Compound & Symmetry & Method & Result \\
\hline
Cu3Au-type PtCu3 & - & PET-OMat-S (machine-learned potential) & conventional cell volume 51.35 Å³; number of formula units Z 1 \\
Cs2Rb4Au6Sb3As & Pm, monoclinic & GGA-PBEsol & unit-cell volume 514.9 Å³; number of formula units Z 1 \\
Cu2MgIn2S5 & Cm, monoclinic & r²SCAN & unit cell volume (20 atoms) 430.4 Å³ \\
TaNb3Te8 & P2/m & vdW-DF3-opt2 & cell volume V 317.4 Å³; number of formula units Z 1 \\
Mn2FeNiGe2 & Amm2, orthorhombic & GGA-PBEsol & cell volume 141.6 Å³; number of formula units Z 2 \\
Nb5VN3 & Cm & GGA-PBE & volume of the unit cell (Z = 2) 235.2 Å³ \\
C12H11CuIN3S2 & P-1, triclinic & r²SCAN+rVV10 & cell volume 748.8 Å³; number of atoms in the cell 60 \\
SrRuIrGa2 & I-4m2, tetragonal & GGA-PBEsol & cell volume (10 atoms) 186.9 Å³ \\
B11 TiAg & - & r²SCAN & unit cell volume (4 atoms) 68.56 Å³ \\
NaLuRuH6 & F-43m, cubic & PET-OMAD-S (machine-learned potential) & unit cell volume (Z = 4) 322.2 Å³ \\
KTl2PdCl5 & P4/mmm, tetragonal & HSE06 & conventional cell volume (9 atoms) 270.0 Å³ \\
Hf2ZrTaN4 & Pmm2, orthorhombic & TM & unit cell volume (8 atoms) 90.73 Å³ \\
zinc sulfide & P63/mmc, hexagonal & r²SCAN & volume of the conventional unit cell (Z = 2) 65.64 Å³ \\
NaInHfF6 & P312, trigonal & GGA-PBEsol & unit cell volume (Z = 1) 164.5 Å³ \\
LaSeS & Cm, monoclinic & GGA-PBEsol & conventional cell volume (Z = 4) 322.4 Å³ \\
Cs2CdSbH & P21/m, monoclinic & AM05 & volume of the conventional unit cell 383.7 Å³; number of atoms in the cell 10; volume per atom 38.37 Å³ \\
MoWN2 & P3m1, trigonal & GGA-PBE & conventional cell volume 162.2 Å³; number of formula units Z 4 \\
Na2Li2TiS2O2 & C2/m & GGA-PBEsol & volume of the unit cell 245.0 Å³; number of formula units Z 2; volume per atom 13.61 Å³ \\
In7P6As & Imm2 & GFN1-xTB (tight binding) & unit cell volume 750.5 Å³; number of atoms in the cell 28 \\
K2O8IBr & I-4m2, tetragonal & HSE06 & cell volume 445.7 Å³; number of formula units Z 2 \\
Ga2Al2Sb2O9 & Pbam, orthorhombic & r²SCAN+U & cell volume V (Z = 2) 364.2 Å³; volume per atom 12.14 Å³ \\
Au5Cu3Sn8 & P-3m1, trigonal & GGA-PBEsol & unit cell volume 333.1 Å³; number of formula units Z 1 \\
HfMo2 & P63/mmc, hexagonal & r²SCAN & cell volume 430.3 Å³; number of formula units Z 8 \\
Sc3ON2 & Immm & r²SCAN & unit cell volume 134.5 Å³; number of atoms in the cell 12 \\
SnBiSbTe4 & R3m, rhombohedral & rev-vdW-DF2 & unit cell volume (hexagonal axes) 701.0 Å³; number of formula units Z 3 \\
ScInS2 & R-3m, rhombohedral & r²SCAN & cell volume (hexagonal axes, Z = 3) 271.9 Å³ \\
ZrMo3N4 & Cmmm, orthorhombic & GGA-PBE & unit cell volume 169.7 Å³; number of formula units Z 2; volume per atom 10.61 Å³ \\
Pd2NiSn4 & R-3m, rhombohedral & HSE12s+SOC & unit cell volume (hexagonal axes, 21 atoms) 420.2 Å³; volume per atom 20.01 Å³ \\
GaAl4P5 & I-4m2, tetragonal & PET-OMAD-S (machine-learned potential) & cell volume 407.9 Å³; number of formula units Z 2 \\
Ti6HfTa2In3 & Cmmm, orthorhombic & PET-OMat-S (machine-learned potential) & unit cell volume (Z = 2) 453.6 Å³ \\
B-beta cesium tin iodide & - & GGA-PBE & unit cell volume 489.3 Å³; number of formula units Z 2 \\
TiTa2Ge6 & C222, orthorhombic & r²SCAN & volume of the conventional unit cell (18 atoms) 286.3 Å³; volume per atom 15.91 Å³ \\